First-principles data

With r²SCAN+rVV10, we obtain for Hg1 K2 Se4 Sn1 (space group I-42m) a mean on site force constant (K) of 30 N/m, a mean on site force constant (Hg) of 63 N/m, a mean on site force constant (Sn) of 195 N/m and a mean on site force constant (Se) of 90 N/m.
With DFT (r2SCAN), we obtain for Ag2 S3 Se1 (space group Cc) a mean on site force constant (Ag) of 41 N/m, a mean on site force constant (Se) of 191 N/m and a mean on site force constant (S) of 109 N/m.
Calculations on Re1 S1 Te1 (space group F-43m) with DFT (r2SCAN) yield a mean on site force constant (Re) of 429 N/m, a mean on site force constant (Te) of 142 N/m and a mean on site force constant (S) of 227 N/m.
With DFT (r2SCAN), we obtain for As5 Co5 V4 (space group I-4) a mean on site force constant (V) of 224 N/m, a mean on site force constant (Co) of 242 N/m and a mean on site force constant (As) of 207 N/m.
Calculations on tetragonal barium tin tetrafluoride with r²SCAN+rVV10 yield a mean on site force constant (Ba) of 104 N/m, a mean on site force constant (Sn) of 176 N/m and a mean on site force constant (F) of 75 N/m.
With DFT (r2SCAN), we obtain for O1 Ti6 (space group P-31m) a mean on site force constant (Ti) of 152 N/m and a mean on site force constant (O) of 198 N/m.
Calculations on RbCrUO6(OH)·H2O (space group P2_1/c) with DFT (r2SCAN) yield a mean on site force constant (Rb) of 26 N/m, a mean on site force constant (Cr) of 991 N/m, a mean on site force constant (U) of 729 N/m, a mean on site force constant (O) of 304 N/m and a mean on site force constant (H) of 273 N/m.
With DFT (r2SCAN), we obtain for BaGa2SiS6 (space group P1) a mean on site force constant (Ba) of 30 N/m, a mean on site force constant (Ga) of 192 N/m, a mean on site force constant (Si) of 316 N/m and a mean on site force constant (S) of 153 N/m.
With DFT (r2SCAN), we obtain for Be1 Cd1 Se2 (space group I-42d) a mean on site force constant (Cd) of 92 N/m, a mean on site force constant (Be) of 106 N/m and a mean on site force constant (Se) of 139 N/m.
Calculations on Rh1 S8 Sb3 (space group R-3m) with r²SCAN+rVV10 yield a mean on site force constant (Rh) of 275 N/m, a mean on site force constant (Sb) of 163 N/m and a mean on site force constant (S) of 104 N/m.
Calculations on Ir1 Nb1 Si1 (space group Pnma) with DFT (r2SCAN) yield a mean on site force constant (Nb) of 198 N/m, a mean on site force constant (Ir) of 270 N/m and a mean on site force constant (Si) of 243 N/m.
With DFT (r2SCAN), we obtain for Mg1 O6 Rh2 Ru1 (space group R3) a mean on site force constant (Mg) of 169 N/m, a mean on site force constant (Rh) of 435 N/m, a mean on site force constant (Ru) of 454 N/m and a mean on site force constant (O) of 232 N/m.
With r²SCAN+rVV10, we obtain for Cs6 Pb1 S4 (space group P6_3mc) a mean on site force constant (Cs) of 29 N/m, a mean on site force constant (Pb) of 90 N/m and a mean on site force constant (S) of 43 N/m.
Calculations on Bi1 Mg1 Sb1 Sr2 (space group Cmc2_1) with r²SCAN+rVV10 yield a mean on site force constant (Sr) of 59 N/m, a mean on site force constant (Mg) of 66 N/m, a mean on site force constant (Bi) of 76 N/m and a mean on site force constant (Sb) of 82 N/m.
With r²SCAN+rVV10, we obtain for ZnIn2Se4 (space group P-42m) a mean on site force constant (Zn) of 94 N/m, a mean on site force constant (In) of 144 N/m and a mean on site force constant (Se) of 121 N/m.
With r²SCAN+rVV10, we obtain for Ca5 Mg1 Te6 (space group C2/m) a mean on site force constant (Ca) of 66 N/m, a mean on site force constant (Mg) of 32 N/m and a mean on site force constant (Te) of 74 N/m.
Calculations on VPd3 (space group Pm-3m) with DFT (r2SCAN) yield a mean on site force constant (V) of 89 N/m and a mean on site force constant (Pd) of 140 N/m.
With r²SCAN+rVV10, we obtain for Ba3 In1 S6 Sm1 (space group R-3c) a mean on site force constant (Ba) of 69 N/m, a mean on site force constant (Sm) of 141 N/m, a mean on site force constant (In) of 127 N/m and a mean on site force constant (S) of 89 N/m.
With DFT (r2SCAN), we obtain for Er1 S3 Sc1 (space group Pnma) a mean on site force constant (Er) of 115 N/m, a mean on site force constant (Sc) of 149 N/m and a mean on site force constant (S) of 118 N/m.
With r²SCAN+rVV10, we obtain for Nb3Br8 (space group P-3m1) a mean on site force constant (Nb) of 265 N/m and a mean on site force constant (Br) of 105 N/m.
With DFT (r2SCAN), we obtain for KV5S8 (space group Cm) a mean on site force constant (K) of 25 N/m, a mean on site force constant (V) of 162 N/m and a mean on site force constant (S) of 142 N/m.
With DFT (r2SCAN), we obtain for La1 P4 Ru4 Y1 (space group P4/mmm) a mean on site force constant (La) of 74 N/m, a mean on site force constant (Y) of 102 N/m, a mean on site force constant (Ru) of 271 N/m and a mean on site force constant (P) of 198 N/m.
Calculations on As4 Ba3 In2 (space group C2/m) with r²SCAN+rVV10 yield a mean on site force constant (Ba) of 60 N/m, a mean on site force constant (In) of 103 N/m and a mean on site force constant (As) of 85 N/m.
Calculations on monazite-type plutonium(III) orthophosphate with DFT (r2SCAN) yield a mean on site force constant (Pu) of 191 N/m, a mean on site force constant (P) of 997 N/m and a mean on site force constant (O) of 327 N/m.
Calculations on Ni4 Sb4 Ti3 (space group I-42m) with DFT (r2SCAN) yield a mean on site force constant (Ti) of 166 N/m, a mean on site force constant (Ni) of 166 N/m and a mean on site force constant (Sb) of 185 N/m.
Calculations on O14 P4 Sr1 V2 (space group P-1) with r²SCAN+U yield a mean on site force constant (Sr) of 85 N/m, a mean on site force constant (V) of 347 N/m, a mean on site force constant (P) of 1010 N/m and a mean on site force constant (O) of 369 N/m.
With DFT (r2SCAN), we obtain for Bi2 Cl1 Lu1 O4 (space group P4/mmm) a mean on site force constant (Lu) of 180 N/m, a mean on site force constant (Bi) of 230 N/m, a mean on site force constant (O) of 164 N/m and a mean on site force constant (Cl) of 32 N/m.
With r²SCAN+rVV10, we obtain for BaGa2Te4 (space group Cccm) a mean on site force constant (Ba) of 54 N/m, a mean on site force constant (Ga) of 123 N/m and a mean on site force constant (Te) of 93 N/m.
With DFT (r2SCAN), we obtain for RhS2 (space group Pa-3) a mean on site force constant (Rh) of 135 N/m and a mean on site force constant (S) of 140 N/m.
With DFT (r2SCAN), we obtain for Au2 In3 Pd1 Sc3 (space group P-62m) a mean on site force constant (Sc) of 86 N/m, a mean on site force constant (Pd) of 127 N/m, a mean on site force constant (Au) of 96 N/m and a mean on site force constant (In) of 119 N/m.
Calculations on S2 Sc2 Se1 (space group Immm) with DFT (r2SCAN) yield a mean on site force constant (Sc) of 127 N/m, a mean on site force constant (Se) of 97 N/m and a mean on site force constant (S) of 124 N/m.
With r²SCAN+U, we obtain for Cr1 Hf1 Nb1 O6 (space group P4_2nm) a mean on site force constant (Cr) of 321 N/m, a mean on site force constant (Hf) of 335 N/m, a mean on site force constant (Nb) of 416 N/m and a mean on site force constant (O) of 220 N/m.